formula & symmetry & system & method & remark & enthalpy of solution at saturation [eV] & change in volume on solute incorporation [Å³ per solute atom] \\
\hline
CaZnGe & P6$_3$/mmc, #194 & As at infinite dilution & r2SCAN & it replaces Ge & 0.54 & -1.5 \\
Cu7Ag & Fm-3m & dilute Sn solute & r2SCAN & it replaces Ag & 0.06 & 4.1 \\
Y$_2$RhSi$_2$ & C2/m, #12 & Mg at infinite dilution & r2SCAN & it replaces Si & 0.78 & 8.6 \\
HfRhGa & P-62m & dilute In solute & r2SCAN & it replaces Ga & 0.04 & 5.6 \\
χ-WCo$_3$ & - & Al at infinite dilution & r2SCAN & it replaces Co & 0.73 & 2.7 \\